Ir3Re on amorphous Al2O3 was studied in DFT-r2SCAN (remark: a learned potential made the glass), where its work function of the parted electrode equals 5.064 eV and its unrelaxed work of separation equals 1.428 J/m².

the ZrO<sub>2</sub>–Ir interface was studied in DFT-r2SCAN (remark: a learned potential made the glass), where its work function of the parted electrode equals 5.216 eV and its unrelaxed work of separation equals 1.939 J/m².

Ir on amorphous HfSiO4 was studied in DFT-r2SCAN (remark: a learned potential made the glass), where its work function of the parted electrode equals 5.17 eV and its unrelaxed work of separation equals 0.923 J/m².

Ta3Ti on amorphous ZrO2 was studied in DFT-r2SCAN (remark: a learned potential made the glass), where its work function of the parted electrode equals 3.746 eV and its unrelaxed work of separation equals 4.036 J/m².